strontium magnesium tantalum oxide (Sr7MgTa32O88) (space group P312) by r²SCAN → formation energy -3.20 eV per atom
barium hafnium selenide (BaHfSe3) (space group P63/mmc) by LAK (remark: doubtful: it includes the strain energy of another functional's geometry) → formation energy -1.79 eV per atom
lanthanum bismuth zinc oxide (LaBiZnO4) (space group C2/c) by r²SCAN+rVV10 → formation energy -2.23 eV per atom
SrH2PbO2Cl2 (space group Cm) by RPA@r²SCAN → formation energy -1.79 eV per atom
strontium manganese nitride (Sr3MnN3) (space group Cmcm) by r²SCAN → formation energy -0.87 eV per atom
Cu-Ga compound CuGa4 (space group P3121) by optPBE-vdW (remark: doubtful: it includes the strain energy of another functional's geometry) → formation energy 0.01 eV per atom
CaCrP2O7 (space group P21/c) by r²SCAN+U → formation energy -2.68 eV per atom
LiZnP (space group F-43m) by rev-vdW-DF2 → formation energy -0.58 eV per atom
Mn3Ni (space group Pm-3m) by PBEsol (remark: doubtful) → formation energy -0.02 eV per atom
iron molybdenum telluride (FeMo2Te4) (space group P1) by r²SCAN+rVV10 → formation energy -0.20 eV per atom
ordered Al2Sn0.5Si0.5S (space group I-4) by LDA → formation energy -0.36 eV per atom
pentlandite-type Co8PdS8 by r²SCAN → formation energy -0.43 eV per atom
Ag-Au-Cu compound Ag2AuCu5 (space group Cmmm) by r²SCAN → formation energy 0.07 eV per atom
barium lead cobalt germanide (BaPbCoGe2) (space group I4mm) by LDA → formation energy -0.36 eV per atom
Sc-Zr-Zn compound ScZr4Zn (space group C2/c) by r²SCAN → formation energy -0.03 eV per atom
alpha-Bi2Sn2O7 (space group Cc) by r²SCAN → formation energy -1.63 eV per atom
yttrium tungsten aluminum carbide (Y4W2Al3C3) (space group C2/c) by r²SCAN → formation energy -0.41 eV per atom
Sr5Ni2Bi (space group I4/mcm) by r²SCAN → formation energy -0.28 eV per atom
Ba-Sn compound BaSn4 (space group Cmcm) by r²SCAN → formation energy -0.32 eV per atom
Sc4MgC2S (space group P-6m2) by r²SCAN → formation energy -0.98 eV per atom
Mn-Ni compound Mn3Ni5 (space group Cmmm) by PBEsol → formation energy -0.01 eV per atom
ordered Cd0.2Zn0.8S (space group R3m) by r²SCAN+SOC → formation energy -0.94 eV per atom
Mg-Zr compound Mg7Zr (space group P-6m2) by r²SCAN → formation energy 0.06 eV per atom
sodium dysprosium scandium telluride (Na4Dy3ScTe8) (space group R-3m) by r²SCAN+rVV10 → formation energy -1.52 eV per atom
HgN4H8Cl2 (space group C2/m) by PBEsol → formation energy -0.35 eV per atom
potassium lutetium oxide (KLuO2) (space group R-3m) by r²SCAN → formation energy -3.02 eV per atom
Sr-Ca-Ni-Co compound Sr2Ca2NiCo3 (space group Pm), 2/2 SL by PBEsol → formation energy 0.20 eV per atom
Gd-Cu-Ga compound Gd3Cu3Ga8 (space group Immm) by PBE+U → formation energy -0.46 eV per atom
thallium titanium oxide (Tl2TiO3) (space group Pnma) by r²SCAN → formation energy -2.08 eV per atom
Ni5Pt4Au (space group P4/mmm) by r²SCAN → formation energy -0.08 eV per atom
Ti-Zn compound TiZn2 (space group P-62m) by PBEsol → formation energy -0.19 eV per atom
Y-Pt-Sn compound YPtSn (space group F-43m) by HSE06 → formation energy -1.18 eV per atom